DFT results

[LDA+U] Rb2MgMnF6 (P4/mmm) (remark: not the ground state): net moment = 5.0 μB/formula unit
[r2SCAN meta-GGA] cubic ZrIr2Zn (Fm-3m, No. 225): net moment = 0.00 μB/formula unit
[r2SCAN meta-GGA] Ca2TcAs2 (Ibam): net moment = 0.00 μB/formula unit
[r2SCAN meta-GGA] hexagonal ScHfAl (P63/mmc, No. 194): net moment = 1.4 μB/formula unit
[DFT (PBE)] tetragonal Mn9B2Ge4 (I-42m, No. 121) (remark: another spin order may be lower): net moment = 11.49 μB/formula unit
[TASK] hexagonal PuRu2 (P63/mmc, No. 194) (remark: doubtful; another spin order may be lower): net moment = 3.93 μB/formula unit
[r2SCAN meta-GGA] orthorhombic Re3B (Pnma, No. 62): net moment = 0.00 μB/formula unit
[r2SCAN meta-GGA] tetragonal ScNbGa (P4/nmm, No. 129): net moment = 0.00 μB/formula unit